Simulation summary

Task: estimate the r²SCAN+D4 result for AlSbI5 in C2, no. 5.
Answer: volume of the unit cell (Z = 4) 1263 Å³ and volume per atom 45.09 Å³

Task: estimate the revTPSS result for ICl in P21/c, no. 14 (remark: it relaxed far from the starting structure).
Answer: volume of the conventional unit cell (Z = 8) 940.5 Å³